Calculated properties

At the r²SCAN level, Ba5Nb3O13 (#147) shows a unit cell volume (42 atoms) of 790.9 Å³.

At the r²SCAN level, Ca2IrBe (#164) shows a unit cell volume (Z = 1) of 90.00 Å³.

According to rev-vdW-DF2, TiSn3Se8 (P2/m) has a unit cell volume (12 atoms) of 308.1 Å³.

At the r²SCAN level, CrHfCN (Imma) shows a unit cell volume (Z = 4) of 173.0 Å³.

At the GGA-PBEsol level, BaPbTiNbO6 (#139) shows a unit-cell volume (Z = 4) of 514.0 Å³ and a volume per atom of 12.85 Å³.

According to r²SCAN, Ni2Si (dinickel silicide) (#140) has a unit cell volume of 133.2 Å³ and a number of atoms in the cell of 12.

According to GGA-PBEsol, Ta2O3F3 (#199) has a cell volume V of 495.7 Å³ and a number of formula units Z of 4.

At the GGA-PBEsol level, ZrNb4TaN6 (#156) shows a unit-cell volume of 128.3 Å³ and a number of formula units Z of 1.

According to BLYP, LaHS2 (P21/m) has a unit cell volume of 193.1 Å³ and a number of atoms in the cell of 8.

At the optB88-vdW level, VMoN2 (#166) shows a volume of the unit cell (hexagonal axes) of 114.7 Å³ and a number of atoms in the cell of 12.

According to GGA-PBEsol, Ga2NP (#6) has a cell volume V (16 atoms) of 246.8 Å³.

At the PBE+U level, NaLuMn2O6 (#31) shows a unit-cell volume (Z = 2) of 207.6 Å³ and a volume per atom of 10.38 Å³.

At the r2SCAN+rVV10 level, BaCrCl4 (#140) shows a volume of the conventional unit cell of 670.8 Å³, a number of atoms in the cell of 24 and a volume per atom of 27.95 Å³.

According to r²SCAN, BaMgRuGa2 (#123) has a conventional cell volume of 119.0 Å³, a number of atoms in the cell of 5 and a volume per atom of 23.80 Å³.

According to MS2, antifluorite dirhodium phosphide has a unit cell volume (12 atoms) of 167.6 Å³ and a volume per atom of 13.97 Å³.

According to optB88-vdW, SnC5 (P3m1) has a unit cell volume (6 atoms) of 53.12 Å³.

At the r²SCAN level, NbVO2 (#166) shows a unit cell volume (hexagonal axes, 36 atoms) of 408.2 Å³.

According to GGA-PBEsol, Mg4OF6 (#137) has a unit cell volume of 226.4 Å³ and a number of formula units Z of 2.

At the SevenNet-l3i5 (machine-learned potential) level, PdNi3Ge2Si2 (#6) shows a unit cell volume of 109.0 Å³ and a number of formula units Z of 1.

At the r²SCAN level, La2Rh5PdB4 (#47) shows a conventional cell volume of 165.4 Å³, a number of atoms in the cell of 12 and a volume per atom of 13.78 Å³.

According to DFT-LDA, HfNbAlC (#164) has a volume of the unit cell of 119.9 Å³ and a number of formula units Z of 2.

According to r²SCAN, NiAuSn6 (#148) has a conventional cell volume (hexagonal axes) of 576.0 Å³ and a number of atoms in the cell of 24.

According to r2SCANh, BaSbO3 (#225) has a unit-cell volume (Z = 8) of 606.0 Å³.

At the GGA-PBEsol level, BaAlSn (#187) shows a unit cell volume (Z = 1) of 93.62 Å³.

At the PW91 level, Na3CuI4 (#215) shows a unit-cell volume (8 atoms) of 315.2 Å³.

According to r²SCAN, Li2AgSbS4 (#121) has a volume of the unit cell of 358.2 Å³ and a number of atoms in the cell of 16.

At the HSEsol level, Li2CdGeO4 (#121) shows a cell volume of 178.6 Å³ and a number of formula units Z of 2.

According to MS2, TiRuAl2 (F-43m) has a volume of the unit cell of 229.3 Å³ and a number of atoms in the cell of 16.

At the SevenNet-l3i5 (machine-learned potential) level, Ni3Pd (Fm-3m) shows a cell volume V of 192.0 Å³, a number of formula units Z of 4 and a volume per atom of 12.00 Å³.

According to r2SCAN+rVV10, LiAgTe2 (#62) has a conventional cell volume of 825.9 Å³ and a number of formula units Z of 8.

At the GGA-PBE level, olivine lithium cobalt phosphate shows a unit-cell volume (28 atoms) of 285.1 Å³ and a volume per atom of 10.18 Å³.

According to r²SCAN, NaScP2Se6 (P-31c) has a cell volume of 531.4 Å³ and a number of atoms in the cell of 20.